Computed values

According to r2SCAN with independent particles and r2SCAN's gap, PdNa$_2$Te$_2$ (No. 36) (gap: own, wavelength: 2000, thickness: 500) has a high-frequency dielectric constant ε$_∞$ in the independent-particle approximation of 10.11.
At the r2SCAN with independent particles and HSE06's gap level, HfAc$_2$CaS$_6$ (No. 14) shows a high-frequency dielectric constant ε$_∞$ in the independent-particle approximation of 5.89, a ν$_d$ of 13.0, a difference in optical absorption threshold between polarizations of 0.23 eV, a theoretical maximum solar cell efficiency for a film 500 nm thick of 2.3 % and an α at λ = 589 nm of 0.00 per μm.
At the r2SCAN with independent particles and HSE06's gap level, TiLi$_2$Te$_3$ (No. 12) (gap: HSE06, wavelength: 589, thickness: 500) shows a high-frequency dielectric constant ε$_∞$ in the independent-particle approximation of 15.87.